First-principles data

Task: estimate the r2SCAN+rVV10 result for Cs2PdI4 in P4/mmm.
Answer: M_tot per f.u. 0.00 μB

Task: estimate the GGA-PBEsol result for W2Fe3V3Hf4 in R-3m (remark: another spin order may be lower).
Answer: magnetic moment per formula unit 2.36 μB

Task: estimate the r2SCAN+rVV10 result for FeAlSb in P4mm.
Answer: magnetic moment per formula unit 0.00 μB

Q: What does r2SCAN+SOC give for UAsS in P4/nmm?
A: The total spin moment is 2.36 μB/formula unit.

Q: What does r2SCANh give for monoclinic MoRb2O4?
A: The total spin moment per formula unit is 0.00 μB.

Q: What does r2SCAN meta-GGA give for Ag4TeSe5 in P1?
A: The magnetic moment is 0.00 μB/formula unit.

Task: estimate the r2SCAN meta-GGA result for Cu7Ni5 in P-3m1 (remark: the magnetic order is undecided).
Answer: total spin moment 3.50 μB/formula unit

Q: What does r2SCAN meta-GGA give for NbTaTi4Cr2N8 in C2/m (remark: another spin order may be lower)?
A: The net moment per formula unit is 4.23 μB.

Task: estimate the r2SCAN+U result for CoV2O10P2 in P21/c.
Answer: magnetic moment per formula unit 0.00 μB

Q: What does r2SCAN meta-GGA give for PbO in Fm-3m?
A: The magnetic moment is 0.00 μB/formula unit.

Task: estimate the rMS-RPBEl result for Pt2PdMn3 in P3m1 (remark: not the ground state).
Answer: net moment 12.77 μB/formula unit

Task: estimate the r2SCAN+rVV10 result for KNaTeO3·3H2O in P31c.
Answer: magnetic moment 0.00 μB per formula unit

Task: estimate the r2SCAN+U+rVV10 result for MnBr2 in R-3m.
Answer: M_tot per f.u. 0.00 μB

Task: estimate the r2SCAN meta-GGA result for CdTeO2F2 in Cmcm.
Answer: net magnetic moment 0.00 μB per formula unit

Task: estimate the r2SCAN+rVV10 result for Te2Se2O3 in P1.
Answer: net moment 0.00 μB/formula unit

Q: What does r2SCAN meta-GGA give for Ti3V2Zn in P4/mmm?
A: The total magnetic moment per formula unit is 0.00 μB.

Task: estimate the HSE06 hybrid DFT result for Au10WMo in C2/m (remark: another spin order may be lower).
Answer: net magnetic moment 1.09 μB per formula unit

Task: estimate the r2SCAN meta-GGA result for V2AsCl in R-3m.
Answer: magnetic moment per formula unit 0.00 μB

Q: What does DFT-LDA give for AlPtMn in P63/mmc?
A: The total magnetic moment per formula unit is 3.35 μB.

Task: estimate the GGA-PBEsol result for Ni2Sc4C in Fd-3m.
Answer: total magnetic moment 0.00 μB per formula unit

Q: What does PBEsol+SOC give for Pt2Co5Mn in I4/mmm (remark: another spin order may be lower)?
A: The M_tot per f.u. is 12.33 μB.

Task: estimate the r2SCAN meta-GGA result for ZrScAs2 in R-3m.
Answer: total spin moment 0.00 μB per formula unit

Task: estimate the r2SCAN+rVV10 result for Rb2SbCl5 in I4mm.
Answer: net moment per formula unit 0.00 μB

Q: What does r2SCAN meta-GGA give for Fe7Co in Pmmm?
A: The total spin moment is 20.32 μB/formula unit.